First-principles data

1. W₃ZrFr₂O₁₂ [C2], point defect Hᵢ: HSE06 (remark: further charges may be stable) trap level Et − Ev (1+/0) 3.57 eV, trap depth Ec − Et (1+/0) 0.82 eV
2. AlPSSe₃ [P1]: r²SCAN static dielectric constant 7.8